DFT results

r2SCAN predicts that intermetallic SrAuGa4 (Cmcm) has a field gradient Vzz (Sr) of 3.44 ×10²¹ V/m², a field gradient's asymmetry (Sr) of 0.06, a quadrupole coupling size (Sr) of 25.4 MHz and a highest NQR line (Sr) of 4.23 MHz.